r2SCAN+rVV10 run on Ag3OsCl8 (C222) finished: occupation n_4d per Ag atom = 9.8, band center ε_4d − E_VBM of occupied Ag states = -2.59 eV, occupation n_5d per Os atom = 6.0, band center ε_5d − E_VBM of occupied Os states = -3.97 eV, occupation n_3p per Cl atom = 5.4, band center ε_3p − E_VBM of occupied Cl states = -3.41 eV